At the r2SCAN+rVV10 level, trigonal YbTc2O8 (#164) shows an electron occupation of the 2p subshell per oxygen atom of 4.7 and a mean energy of the filled oxygen 2p states measured from the Fermi level of -5.20 eV.

According to r2SCAN meta-GGA, rhombohedral Na4Sc3NpS8 (#166) has an electron occupation of the 3d subshell per scandium atom of 1.6, an electron occupation of the 6d subshell per neptunium atom of 2.1, an electron occupation of the 5f subshell per neptunium atom of 4.2, an occupied Np 5f band center relative to the valence band maximum of -0.63 eV, an electron occupation of the 3p subshell per sulfur atom of 4.9 and an occupied S 3p band center relative to the valence band maximum of -3.46 eV.

According to r2SCAN meta-GGA, tetragonal Ta4GeB (#124) has an electron occupation of the 2p subshell per boron atom of 2.6 and a mean energy of the filled boron 2p states measured from the Fermi level of -3.79 eV.

At the r2SCAN+U level, tetragonal Ra2CuGe2O7 (#113) shows an electron occupation of the 2p subshell per oxygen atom of 5.2 and an occupied O 2p band center relative to the valence band maximum of -2.00 eV.

At the r2SCAN meta-GGA level, orthorhombic Pd6Bi2Te (#71) shows an electron occupation of the 5s subshell per tellurium atom of 1.8, a mean energy of the filled tellurium 5s states measured from the Fermi level of -12.48 eV, an electron occupation of the 5p subshell per tellurium atom of 4.0 and a mean energy of the filled tellurium 5p states measured from the Fermi level of -4.81 eV.

According to r2SCAN meta-GGA, monoclinic Zr5NbC6 (#12) has an electron occupation of the 4d subshell per zirconium atom of 2.8, an electron occupation of the 4d subshell per niobium atom of 3.7, an electron occupation of the 2p subshell per carbon atom of 3.3 and a mean energy of the filled carbon 2p states measured from the Fermi level of -3.12 eV.

According to r2SCAN meta-GGA, monoclinic YPt8Sb2 (#12) has an electron occupation of the 4d subshell per yttrium atom of 1.9, a mean energy of the filled yttrium 4d states measured from the Fermi level of -3.22 eV, an electron occupation of the 5d subshell per platinum atom of 9.0, a mean energy of the filled platinum 5d states measured from the Fermi level of -3.42 eV, an electron occupation of the 5s subshell per antimony atom of 1.5 and a mean energy of the filled antimony 5s states measured from the Fermi level of -10.78 eV.

At the r2SCAN+rVV10 level, Hg4MnTe5 (I-4) shows an electron occupation of the 5p subshell per tellurium atom of 4.9 and an occupied Te 5p band center relative to the valence band maximum of -2.36 eV.

According to r2SCAN+U, triclinic LaNiO2(O2) (#2) has an electron occupation of the 2p subshell per oxygen atom of 4.6 and an occupied O 2p band center relative to the valence band maximum of -3.13 eV.

According to r2SCAN+rVV10, monoclinic C10H5Ag2N3O4 (#9) has an electron occupation of the 4d subshell per silver atom of 9.8, an occupied Ag 4d band center relative to the valence band maximum of -2.28 eV, an electron occupation of the 2p subshell per carbon atom of 2.3, an occupied C 2p band center relative to the valence band maximum of -5.68 eV, an electron occupation of the 2p subshell per oxygen atom of 4.7 and an occupied O 2p band center relative to the valence band maximum of -4.28 eV.

At the r2SCAN+U+rVV10 level, monoclinic K2MoBr4Cl2 (#12) shows an electron occupation of the 3p subshell per potassium atom of 6.0, an occupied K 3p band center relative to the valence band maximum of -12.27 eV, an electron occupation of the 4d subshell per molybdenum atom of 4.5, an occupied Mo 4d band center relative to the valence band maximum of -3.12 eV, an electron occupation of the 4p subshell per bromine atom of 5.5 and an occupied Br 4p band center relative to the valence band maximum of -1.58 eV.

At the r2SCAN meta-GGA level, Fe3Sn (Pmmn) shows an electron occupation of the 3d subshell per iron atom of 6.8, a mean energy of the filled iron 3d states measured from the Fermi level of -2.80 eV, an electron occupation of the 5s subshell per tin atom of 1.5, a mean energy of the filled tin 5s states measured from the Fermi level of -8.55 eV, an electron occupation of the 5p subshell per tin atom of 3.3 and a mean energy of the filled tin 5p states measured from the Fermi level of -4.06 eV.